DFT results

According to r2SCAN meta-GGA, Mn (manganese) in P4_132 has an unscreened plasma energy of the conduction electrons of 0.94 eV, a position of the lowest plasmon resonance of 12.53 eV, an α_s (opaque sample) of 45 %, a visible light transmittance of a 10 nm film of 22 % and an average interband contribution to Im(ε) in the 800–2500 nm range of 41.
According to r2SCAN meta-GGA, Sn4Pt4La3 in Immm has an unscreened plasma energy of the conduction electrons of 3.11 eV, a lowest bare plasma energy over all polarisations of 2.54 eV, a position of the lowest plasmon resonance of 12.94 eV, an α_s (opaque sample) of 45 %, a visible light transmittance of a 10 nm film of 26 % and a width of the photon-energy range with hyperbolic dispersion of 0.00 eV.
At the r2SCAN meta-GGA level, HfSc3As4 in Cmmm shows an unscreened plasma energy of the conduction electrons of 4.10 eV, a position of the lowest plasmon resonance of 17.88 eV, an α_s (opaque sample) of 58 %, a visible light transmittance of a 10 nm film of 34 %, a width of the photon-energy range with hyperbolic dispersion of 0.00 eV and an average interband contribution to Im(ε) in the 800–2500 nm range of 7.1.
At the r2SCAN meta-GGA level, Sr3Al4 in Cmcm shows an unscreened plasma energy of the conduction electrons of 2.63 eV, a lowest bare plasma energy over all polarisations of 1.29 eV, a position of the lowest plasmon resonance of 11.12 eV, a localized surface plasmon resonance quality factor −ε_1/ε_2 at 633 nm of 0.40, an α_s (opaque sample) of 41 % and a visible light transmittance of a 10 nm film of 31 %.